Computed values

Within r2SCAN+SOC, conduction electrons in IrSbS (Pca2$_{1}$) is found to have a maximum S²σ/τ at 300 K of 3.7 ×10¹⁰ W/(m K² s), a maximum S²σ/τ at 600 K of 15 ×10¹⁰ W/(m K² s) and a maximum S²σ/τ at 900 K of 32 ×10¹⁰ W/(m K² s).
Sc$_{2}$GeTe (R3m) was studied in r²SCAN (remark: doubtful), where its electrical resistivity at 300 K equals 42 μΩ-cm.
Within HISS, SnB2TiO6 (R-3) is found to have a calculated bandgap energy of 3.6 eV.
Within r2SCAN+rVV10, Cs2Tl2PdSn2Te9 (P4/mbm) is found to have a heat of formation of -0.5 eV per atom.